Compound; Symmetry; System; Theory; Remark; Result; experiment
Cmcm Al2TiO5(010) on F-43m GaSb(110); -; -; r²SCAN+rVV10 with HSE06 band edges; -; "VBM of Al2TiO5 relative to GaSb -4.13 eV; CBM of Al2TiO5 relative to GaSb -0.02 eV"; -
S3 Si2; R-3m; -; rev-vdW-DF2; -; minimum optical phonon frequency ω_min at the Γ point (imaginary modes negative) 108.2 cm⁻¹; -
Cu4 Sb2 Sr1; P4_2/mnm; -; r2SCAN meta-GGA; -; N(E_F) 0.27 per eV per atom; -
Ge2 Ta1 Zr2; P4/mbm; -; r2SCAN meta-GGA; -; "mean Bader charge on zirconium atoms 1.37 e; mean Bader charge on tantalum atoms 0.22 e; mean Bader charge on germanium atoms -1.48 e"; -
Ca5 S4 Se1; C2/m; -; r2SCAN meta-GGA; -; average volume per atom 23.7 Å3/atom; -
Bi2 Cl1 O4 Pr1; P4/mmm; at T = 300 K; r2SCAN meta-GGA; -; "a-axis lattice thermal conductivity 7.4 W/(m K); κ_L,b 7.4 W/(m K); c-axis phonon thermal conductivity k_ph 1.0 W/(m K)"; -
Cd1 Se1; R3m; with the lattice vectors of CdS; r2SCAN meta-GGA; -; "mean electronic dielectric constant ε_∞ 6.273; long-wavelength refractive index n_∞ averaged over polarisation directions 2.505"; "unstrained Cd1 Se1 (P63mc): refractive index 2.5 (infrared transparency range); unstrained Cd1 Se1 (wurtzite, P63mc): electronic permittivity 6.35"
Co3 Fe4 Ni1; Im-3m; double counting: fixed, bands: r2scan, kelvin: 600; r²SCAN+DMFT at 600 K with a fixed double counting; -; "spectral weight on magnetic ions normalised to the total at the poorer edge of the DMFT energy gap, assigned 0 if there is no gap or a broad band sets it 0.00 %; mean persistent Fe moment (DMFT) 2.38 μ_B"; -
ZrOSe; P213; -; r2SCAN meta-GGA; -; "position of the strongest Raman peak 145 cm⁻¹; strongest Raman peak area as % of total spectral area 33; Raman scattering efficiency S of the strongest mode 1100 ×10⁻⁹ per cm per sr; total Raman scattering efficiency S 3500 ×10⁻⁹ per cm per sr; mean optical dielectric constant 8.21"; -
Mg2 O3 Zn1; Cmc2_1; free carriers (electrons); r²SCAN + spin-orbit coupling; -; "S at carrier concentration 1e+18 cm⁻³ and T = 600 K -444 μV K⁻¹; S at carrier concentration 1e+19 cm⁻³ and T = 600 K -251 μV K⁻¹; S at carrier concentration 1e+20 cm⁻³ and T = 600 K -92 μV K⁻¹"; -
Cu1 Ga4 Ir3 Sr2; P-4m2; -; r2SCAN meta-GGA; metallic, and in good metals electrons carry most of the heat; "ratio of bulk modulus to shear modulus 3.88; compressional wave velocity 3.94 km/s; shear sound velocity 1.73 km/s; mean sound velocity v_m 1.95 km/s; Debye temperature θ_D 218 K; amorphous limit of the lattice thermal conductivity 0.58 W/(m K)"; -
La1 Mg9 Pt2; I4_1/amd; -; r2SCAN meta-GGA; -; formation energy -0.42 eV atom⁻¹; -
MoGa; P4/nmm; -; r2SCAN meta-GGA; -; bulk modulus B 182 GPa; -
Ni7 Pt1; Fm-3m; (111) face, outermost layer 4 Ni, subsurface Ni3Pt; r2SCAN meta-GGA; -; E_vac − E_F 4.86 eV; -
Co1 Fe4; I4/m; -; r²SCAN + spin-orbit coupling; -; "orbital magnetic moment of cobalt with spins along c 0.063 μ_B; orbital moment μ_L of Co for spins parallel to the a axis 0.061 μ_B"; -
Ba3RhPd; P21/m; -; r2SCAN meta-GGA; -; "plasma frequency 2.12 eV; r.m.s. Fermi speed 3.23 ×10⁵ m/s; figure of merit ρ_0λ 37.3 ×10⁻¹⁶ Ω m²; minimum unscreened plasma frequency 1.83 eV; largest principal plasma frequency 2.41 eV; resistivity × MFP along the best axis 30.5 ×10⁻¹⁶ Ω m²"; -